Computed values

Ca(001) on Mo2C(110) (ζ-Fe2N structure) was studied in r2SCAN+rVV10, where its work of separation (WoS) equals 2.37 J/m², its W_adh (upper limit 2 × metal surface energy) equals 1.10 J/m², its contact angle (CA) equals 0 deg and its interfacial separation equals 1.84 Å.

Within DFT (r2SCAN), As2EuO8Sr2 (R-3m, no. 166) is found to have a minimum As–O interatomic distance of 1.68 Å, a minimum Sr–O interatomic distance of 2.39 Å and a minimum Eu–O interatomic distance of 2.60 Å.